With PBEsol, we obtain for rhombohedral Al2As5B2In (R3m) a unit cell volume (hexagonal axes, 30 atoms) of 600.1 Å³.
With r2SCAN, we obtain for tetragonal C2CrN3Ti4 (I4mm) (remark: not the ground state; doubtful) a unit cell volume (20 atoms) of 191.2 Å³ and a volume per atom of 9.562 Å³.
Calculations on tetragonal GeSn3 (P-4m2) with r2SCAN yield a unit cell volume of 128.4 Å³, a number of formula units Z of 1 and a volume per atom of 32.11 Å³.
With PBE, we obtain for NiAs-type STi a unit cell volume of 59.43 Å³ and a number of atoms in the cell of 4.